DFT results

crystal & symmetry & functional & 193 nm extinction ratio as a wire-grid polarizer [dB] & 193 nm transmittance as a wire-grid polarizer [%] \\
\hline
ordered AgCu$_2$TaTe$_{0.5}$Se$_{3.5}$ & Pm, No. 6 & Meep, on r2SCAN+rVV10 with the gap of HSE06 & 38.0 & 25 \\
LiScAu$_6$ & Fm-3m, No. 225 & Meep, on r2SCAN & 12.4 & 24 \\
K$_4$Dy$_3$BiSe$_8$ & R-3m, No. 166 & Meep, on r2SCAN with the gap of HSE06 & 35.7 & 27 \\
YAlTe$_2$Cl$_2$ & P2/c, No. 13 & Meep, on r2SCAN with the gap of HSE06 & 30.3 & 27 \\